First-principles data

## SrRu$_2$GeP (space group I4mm)
PBEsol results
formation energy: -0.75 eV/atom

## Rb2SnTe2 (space group Cmc21), 119Sn Mössbauer spectrum
r²SCAN+rVV10 results
isomer shift against CaSnO3 or SnO2 (Sn): 2.85 mm/s
quadrupole splitting (Sn): 1.33 mm/s
field gradient Vzz (Sn): -15.9 ×10²¹ V/m²
field gradient's asymmetry (Sn): 0.23

## W$_2$IrRh$_3$Al$_2$ (space group Cmmm)
AM05 results
density of states within about 0.4 eV of the Fermi level: 0.358 states/eV per atom

## Ba3CaRu2O9 (space group P63/mmc), (10-10) surface, ending in half a plane of Ba2Ca2 over O
r2SCAN results
surface energy: 1.03 J/m2

## Sc$_4$Sn$_3$ (space group I-43d)
r2SCAN results
states at the Fermi level: 0.18 per eV per atom

## Zr$_4$Fe$_2$In$_5$ (space group P2/m)
r2SCAN results
electrons per atom (filled shells, In 5p): 2.2
band centre from the Fermi level (filled shells, In 5p): -2.78 eV

## lead titanium oxide (space group R-3), absolute temperature 300 K
r²SCAN+rVV10 results
frequency below which heat is carried (50%): 39 cm-1
frequency below which heat is carried (90%): 225 cm-1

## Zr$_3$S$_5$Te (space group P3m1), +1.5% [11-20] uniaxial strain
rVV10 results
density of states within about 0.2 eV of the Fermi level: 0.245 states/eV per atom
energy relative to the unstrained cell: 1.604 meV/atom
uniaxial stress, positive in tension: 1.499 GPa